Au6Pd2Zr [C2/m, No. 12] by DFT-r2SCAN → theoretical band gap 0.00 eV
Tl2Cu2Se3S [C2, No. 5], at a pressure of 4 GPa by DFT-HSE06 → theoretical band gap 0.15 eV